Calculated properties

MgZnGe (space group Pnma); r²SCAN+rVV10; Wulff shape elongation: 1.14; particle flatness (Wulff model): 1.012; relative area of the most exposed facet family in the Wulff construction: 23 %; weighted surface energy γ̄ (Wulff shape): 0.85 J m-2; 5 nm particle formation energy: -0.028 eV per atom; sphericity Ψ of the equilibrium particle shape: 0.95
CsK2SnBS5 (space group C2/c); r²SCAN+rVV10; Wulff shape elongation: 1.12; particle flatness (Wulff model): 1.03; relative area of the most exposed facet family in the Wulff construction: 32 %; weighted surface energy γ̄ (Wulff shape): 0.25 J m-2; 5 nm particle formation energy: -1.005 eV per atom; sphericity Ψ of the equilibrium particle shape: 0.87